Simulation summary

Task: estimate the r2SCAN result for HfZr5N6 (C2/m).
Answer: elongation of the equilibrium crystal shape 1, flatness of the minimum-surface-energy crystal shape 1, mean specific surface energy of the Wulff polyhedron 1.584 J m⁻², nanoparticle formation energy (size 5 nm) -1.765 eV/atom and equilibrium morphology sphericity 0.81

Q: What does r2SCAN give for Fe<sub>6</sub>Ga (No. 166)?
A: The elongation of the equilibrium crystal shape is 1, the flatness of the minimum-surface-energy crystal shape is 1.04, the mean specific surface energy of the Wulff polyhedron is 2.287 J m⁻², the nanoparticle formation energy (size 5 nm) is 0.138 eV/atom and the equilibrium morphology sphericity is 0.97.

Q: What does r²SCAN+rVV10 give for Ba<sub>4</sub>Ti<sub>2</sub>O<sub>7</sub>(O<sub>2</sub>) (No. 129)?
A: The elongation of the equilibrium crystal shape is 1 and the dominant facet family's share of the equilibrium crystal shape (ECS) area is 52 %.

Task: estimate the r2SCAN result for MgZr<sub>2</sub>N<sub>3</sub> (No. 62).
Answer: elongation of the equilibrium crystal shape 1.01, flatness of the minimum-surface-energy crystal shape 1.02, mean specific surface energy of the Wulff polyhedron 1.438 J m⁻², nanoparticle formation energy (size 5 nm) -1.587 eV/atom and equilibrium morphology sphericity 0.82

Task: estimate the r2SCAN result for NbW<sub>3</sub>Mo<sub>2</sub> (No. 74).
Answer: elongation of the equilibrium crystal shape 1, flatness of the minimum-surface-energy crystal shape 1.02, mean specific surface energy of the Wulff polyhedron 3.291 J m⁻², nanoparticle formation energy (size 5 nm) 0.356 eV/atom and equilibrium morphology sphericity 0.95

Q: What does r2SCAN give for Ti3N (R-3c)?
A: The elongation of the equilibrium crystal shape is 1.1, the flatness of the minimum-surface-energy crystal shape is 1, the mean specific surface energy of the Wulff polyhedron is 2.31 J m⁻², the nanoparticle formation energy (size 5 nm) is -0.816 eV/atom and the equilibrium morphology sphericity is 0.96.